## NbS₃-I, mobile electrons
HSE06+SOC results
Seebeck coefficient at 900 K (doping 1e+18 per cm³): -599 μV/K
Seebeck coefficient at 900 K (doping 1e+19 per cm³): -463 μV/K
Seebeck coefficient at 900 K (doping 1e+20 per cm³): -270 μV/K
Seebeck coefficient at 900 K (doping 1e+21 per cm³): -104 μV/K

## Sc₃LaS₆ (No. 11), p-type conduction
r2SCAN+SOC results
remark: The undoped crystal's own electrons and holes change the coefficient by 10 μV/K or more up to 10¹⁸ per cm³ at 900 K, and the second set's often at heavier doping and lower temperature too. Those values hang on the gap, and on giving electrons and holes the same relaxation time. r2SCAN usually makes a gap too narrow. HSE06 gives these bands a gap of 1.45 eV
Seebeck coefficient at 900 K (doping 1e+18 per cm³): 532 μV/K
Seebeck coefficient at 900 K (doping 1e+19 per cm³): 388 μV/K
Seebeck coefficient at 900 K (doping 1e+20 per cm³): 198 μV/K
Seebeck coefficient at 900 K (doping 1e+21 per cm³): 54 μV/K

## Nb₂Mg₂O₇ (No. 12), mobile electrons
HSE06+SOC results
Seebeck coefficient at 900 K (doping 1e+18 per cm³): -749 μV/K
Seebeck coefficient at 900 K (doping 1e+19 per cm³): -550 μV/K
Seebeck coefficient at 900 K (doping 1e+20 per cm³): -353 μV/K
Seebeck coefficient at 900 K (doping 1e+21 per cm³): -166 μV/K

## Ga₅PtLa₃O₁₄ (No. 150), mobile electrons
r2SCAN+SOC results
remark: The electrons are so heavy that they may hop rather than move in bands, which the calculation assumes
Seebeck coefficient at 900 K (doping 1e+18 per cm³): -802 μV/K
Seebeck coefficient at 900 K (doping 1e+19 per cm³): -603 μV/K
Seebeck coefficient at 900 K (doping 1e+20 per cm³): -404 μV/K
Seebeck coefficient at 900 K (doping 1e+21 per cm³): -204 μV/K

## CaGe₃S₄ (No. 63), mobile electrons
r2SCAN+SOC results
remark: The undoped crystal's own electrons and holes change the coefficient by 10 μV/K or more up to 10¹⁸ per cm³ at 900 K, and the second set's often at heavier doping and lower temperature too. Those values hang on the gap, and on giving electrons and holes the same relaxation time. r2SCAN usually makes a gap too narrow. HSE06 gives these bands a gap of 1.10 eV
Seebeck coefficient at 900 K (doping 1e+18 per cm³): -510 μV/K
Seebeck coefficient at 900 K (doping 1e+19 per cm³): -452 μV/K
Seebeck coefficient at 900 K (doping 1e+20 per cm³): -273 μV/K
Seebeck coefficient at 900 K (doping 1e+21 per cm³): -133 μV/K

## ordered Sr₀.₇₅Ca₀.₂₅O (No. 221), mobile electrons
HSE06+SOC results
Seebeck coefficient at 900 K (doping 1e+18 per cm³): -662 μV/K
Seebeck coefficient at 900 K (doping 1e+19 per cm³): -464 μV/K
Seebeck coefficient at 900 K (doping 1e+20 per cm³): -269 μV/K
Seebeck coefficient at 900 K (doping 1e+21 per cm³): -102 μV/K

## HgAgSbSe₂ (No. 11), p-type conduction
HSE06+SOC results
Seebeck coefficient at 900 K (doping 1e+18 per cm³): -62 μV/K
Seebeck coefficient at 900 K (doping 1e+19 per cm³): 57 μV/K
Seebeck coefficient at 900 K (doping 1e+20 per cm³): 168 μV/K
Seebeck coefficient at 900 K (doping 1e+21 per cm³): 99 μV/K

## Ca4Cu3Zn2P5 (P63/mmc), holes
r2SCAN+SOC results
remark: The undoped crystal's own electrons and holes change the coefficient by 10 μV/K or more up to 10¹⁹ per cm³ at 300 K, up to 10¹⁹ at 600 K and up to 10²⁰ at 900 K, and the second set's often at heavier doping and lower temperature too. Those values hang on the gap, and on giving electrons and holes the same relaxation time. r2SCAN usually makes a gap too narrow. HSE06 gives these bands a gap of 0.59 eV
Seebeck coefficient at 900 K (doping 1e+18 per cm³): 50 μV/K
Seebeck coefficient at 900 K (doping 1e+19 per cm³): 59 μV/K
Seebeck coefficient at 900 K (doping 1e+20 per cm³): 102 μV/K

## AgAsSe₃F₆ (No. 12), p-type conduction
r2SCAN+SOC results
Seebeck coefficient at 900 K (doping 1e+18 per cm³): 789 μV/K
Seebeck coefficient at 900 K (doping 1e+19 per cm³): 591 μV/K
Seebeck coefficient at 900 K (doping 1e+20 per cm³): 393 μV/K
Seebeck coefficient at 900 K (doping 1e+21 per cm³): 200 μV/K

## CaB₂O₄(I), p-type conduction
r2SCAN+SOC results
Seebeck coefficient at 900 K (doping 1e+18 per cm³): 822 μV/K
Seebeck coefficient at 900 K (doping 1e+19 per cm³): 624 μV/K
Seebeck coefficient at 900 K (doping 1e+20 per cm³): 426 μV/K
Seebeck coefficient at 900 K (doping 1e+21 per cm³): 232 μV/K

## In2Te5 (I4/m), electrons
r2SCAN+SOC results
remark: The undoped crystal's own electrons and holes change the coefficient by 10 μV/K or more up to 10¹⁸ per cm³ at 900 K, and the second set's often at heavier doping and lower temperature too. Those values hang on the gap, and on giving electrons and holes the same relaxation time. r2SCAN usually makes a gap too narrow. HSE06 gives these bands a gap of 1.45 eV
Seebeck coefficient at 900 K (doping 1e+18 per cm³): -651 μV/K
Seebeck coefficient at 900 K (doping 1e+19 per cm³): -477 μV/K
Seebeck coefficient at 900 K (doping 1e+20 per cm³): -284 μV/K
Seebeck coefficient at 900 K (doping 1e+21 per cm³): -115 μV/K

## Cs₂B₁₂H₁₂ (No. 202), p-type conduction
HSE06+SOC results
remark: The holes are so heavy that they may hop rather than move in bands, which the calculation assumes
Seebeck coefficient at 900 K (doping 1e+18 per cm³): 996 μV/K
Seebeck coefficient at 900 K (doping 1e+19 per cm³): 797 μV/K
Seebeck coefficient at 900 K (doping 1e+20 per cm³): 599 μV/K
Seebeck coefficient at 900 K (doping 1e+21 per cm³): 402 μV/K

## TiGeO₄ (No. 119), p-type conduction
HSE06+SOC results
Seebeck coefficient at 900 K (doping 1e+18 per cm³): 850 μV/K
Seebeck coefficient at 900 K (doping 1e+19 per cm³): 652 μV/K
Seebeck coefficient at 900 K (doping 1e+20 per cm³): 455 μV/K
Seebeck coefficient at 900 K (doping 1e+21 per cm³): 269 μV/K

## Ga₃Ir (No. 136), p-type conduction
HSE06+SOC results
Seebeck coefficient at 900 K (doping 1e+18 per cm³): 3 μV/K
Seebeck coefficient at 900 K (doping 1e+19 per cm³): 10 μV/K
Seebeck coefficient at 900 K (doping 1e+20 per cm³): 74 μV/K
Seebeck coefficient at 900 K (doping 1e+21 per cm³): 129 μV/K

## Ta₆Sr₃Si₄O₂₆ (No. 189), mobile electrons
HSE06+SOC results
Seebeck coefficient at 900 K (doping 1e+18 per cm³): -710 μV/K
Seebeck coefficient at 900 K (doping 1e+19 per cm³): -511 μV/K
Seebeck coefficient at 900 K (doping 1e+20 per cm³): -312 μV/K
Seebeck coefficient at 900 K (doping 1e+21 per cm³): -119 μV/K

## cubic double perovskite WZnBa₂O₆, p-type conduction
HSE06+SOC results
Seebeck coefficient at 900 K (doping 1e+18 per cm³): 883 μV/K
Seebeck coefficient at 900 K (doping 1e+19 per cm³): 685 μV/K
Seebeck coefficient at 900 K (doping 1e+20 per cm³): 486 μV/K
Seebeck coefficient at 900 K (doping 1e+21 per cm³): 288 μV/K

## scheelite-type MoBaO₄, p-type conduction
r2SCAN+SOC results
Seebeck coefficient at 900 K (doping 1e+18 per cm³): 871 μV/K
Seebeck coefficient at 900 K (doping 1e+19 per cm³): 672 μV/K
Seebeck coefficient at 900 K (doping 1e+20 per cm³): 474 μV/K
Seebeck coefficient at 900 K (doping 1e+21 per cm³): 276 μV/K

## ScLaS₃ (No. 62), p-type conduction
r2SCAN+SOC results
Seebeck coefficient at 900 K (doping 1e+18 per cm³): 643 μV/K
Seebeck coefficient at 900 K (doping 1e+19 per cm³): 446 μV/K
Seebeck coefficient at 900 K (doping 1e+20 per cm³): 262 μV/K
Seebeck coefficient at 900 K (doping 1e+21 per cm³): 123 μV/K

## PbSe (No. 186), mobile electrons
r2SCAN+SOC results
remark: The undoped crystal's own electrons and holes change the coefficient by 10 μV/K or more up to 10¹⁹ per cm³ at 300 K, up to 10¹⁹ at 600 K and up to 10²⁰ at 900 K, and the second set's often at heavier doping and lower temperature too. Those values hang on the gap, and on giving electrons and holes the same relaxation time. r2SCAN usually makes a gap too narrow. HSE06 gives these bands a gap of 0.11 eV
Seebeck coefficient at 900 K (doping 1e+18 per cm³): -42 μV/K
Seebeck coefficient at 900 K (doping 1e+19 per cm³): -70 μV/K
Seebeck coefficient at 900 K (doping 1e+20 per cm³): -174 μV/K
Seebeck coefficient at 900 K (doping 1e+21 per cm³): -82 μV/K

## Sr3WO6 (C2/m), holes
HSE06+SOC results
Seebeck coefficient at 900 K (doping 1e+18 per cm³): 861 μV/K
Seebeck coefficient at 900 K (doping 1e+19 per cm³): 663 μV/K
Seebeck coefficient at 900 K (doping 1e+20 per cm³): 465 μV/K
Seebeck coefficient at 900 K (doping 1e+21 per cm³): 272 μV/K

## AgGaSe₂O₈ (No. 12), mobile electrons
HSE06+SOC results
Seebeck coefficient at 900 K (doping 1e+18 per cm³): -527 μV/K
Seebeck coefficient at 900 K (doping 1e+19 per cm³): -330 μV/K
Seebeck coefficient at 900 K (doping 1e+20 per cm³): -150 μV/K

## LiTa3O8 (P21/c), holes
HSE06+SOC results
Seebeck coefficient at 900 K (doping 1e+18 per cm³): 810 μV/K
Seebeck coefficient at 900 K (doping 1e+19 per cm³): 611 μV/K
Seebeck coefficient at 900 K (doping 1e+20 per cm³): 413 μV/K
Seebeck coefficient at 900 K (doping 1e+21 per cm³): 221 μV/K

## AuKF₆ (No. 166), mobile electrons
HSE06+SOC results
Seebeck coefficient at 900 K (doping 1e+18 per cm³): -873 μV/K
Seebeck coefficient at 900 K (doping 1e+19 per cm³): -674 μV/K
Seebeck coefficient at 900 K (doping 1e+20 per cm³): -476 μV/K
Seebeck coefficient at 900 K (doping 1e+21 per cm³): -276 μV/K

## Rb₂PdN₂O₄Cl₂ (No. 64), mobile electrons
r2SCAN+SOC results
Seebeck coefficient at 900 K (doping 1e+18 per cm³): -802 μV/K
Seebeck coefficient at 900 K (doping 1e+19 per cm³): -604 μV/K
Seebeck coefficient at 900 K (doping 1e+20 per cm³): -405 μV/K
Seebeck coefficient at 900 K (doping 1e+21 per cm³): -206 μV/K

## PbAgPr (No. 186), mobile electrons
DFT-HSE06 results
Seebeck coefficient at 900 K (doping 1e+18 per cm³): -28 μV/K
Seebeck coefficient at 900 K (doping 1e+19 per cm³): -29 μV/K
Seebeck coefficient at 900 K (doping 1e+20 per cm³): -32 μV/K
Seebeck coefficient at 900 K (doping 1e+21 per cm³): -44 μV/K

## Ta₂O₅ (No. 59), mobile electrons
r2SCAN+SOC results
Seebeck coefficient at 900 K (doping 1e+18 per cm³): -691 μV/K
Seebeck coefficient at 900 K (doping 1e+19 per cm³): -493 μV/K
Seebeck coefficient at 900 K (doping 1e+20 per cm³): -299 μV/K
Seebeck coefficient at 900 K (doping 1e+21 per cm³): -130 μV/K

## KScS2 (R-3m), electrons
HSE06+SOC results
Seebeck coefficient at 900 K (doping 1e+18 per cm³): -714 μV/K
Seebeck coefficient at 900 K (doping 1e+19 per cm³): -516 μV/K
Seebeck coefficient at 900 K (doping 1e+20 per cm³): -320 μV/K
Seebeck coefficient at 900 K (doping 1e+21 per cm³): -143 μV/K

## Ruddlesden–Popper SnCs₂I₂Cl₂, mobile electrons
r2SCAN+SOC results
Seebeck coefficient at 900 K (doping 1e+18 per cm³): -561 μV/K
Seebeck coefficient at 900 K (doping 1e+19 per cm³): -364 μV/K
Seebeck coefficient at 900 K (doping 1e+20 per cm³): -181 μV/K
Seebeck coefficient at 900 K (doping 1e+21 per cm³): -79 μV/K

## W₃La₂O₁₂ (No. 15), p-type conduction
r2SCAN+SOC results
remark: The holes are so heavy that they may hop rather than move in bands, which the calculation assumes
Seebeck coefficient at 900 K (doping 1e+18 per cm³): 833 μV/K
Seebeck coefficient at 900 K (doping 1e+19 per cm³): 634 μV/K
Seebeck coefficient at 900 K (doping 1e+20 per cm³): 436 μV/K
Seebeck coefficient at 900 K (doping 1e+21 per cm³): 239 μV/K

## C₂H₃CuN₄ (No. 14), p-type conduction
r2SCAN+SOC results
Seebeck coefficient at 900 K (doping 1e+18 per cm³): 786 μV/K
Seebeck coefficient at 900 K (doping 1e+19 per cm³): 588 μV/K
Seebeck coefficient at 900 K (doping 1e+20 per cm³): 389 μV/K
Seebeck coefficient at 900 K (doping 1e+21 per cm³): 188 μV/K

## BaCu2O2 (I41/amd), electrons
HSE06+SOC results
Seebeck coefficient at 900 K (doping 1e+18 per cm³): -525 μV/K
Seebeck coefficient at 900 K (doping 1e+19 per cm³): -329 μV/K
Seebeck coefficient at 900 K (doping 1e+20 per cm³): -149 μV/K

## 2H-MoTe₂, p-type conduction
r2SCAN+SOC results
remark: The undoped crystal's own electrons and holes change the coefficient by 10 μV/K or more up to 10¹⁹ per cm³ at 900 K, and the second set's often at heavier doping and lower temperature too. Those values, of which some even have their sign reversed, hang on the gap, and on giving electrons and holes the same relaxation time. r2SCAN usually makes a gap too narrow. HSE06 gives these bands a gap of 1.15 eV
Seebeck coefficient at 900 K (doping 1e+19 per cm³): 476 μV/K
Seebeck coefficient at 900 K (doping 1e+20 per cm³): 350 μV/K
Seebeck coefficient at 900 K (doping 1e+21 per cm³): 170 μV/K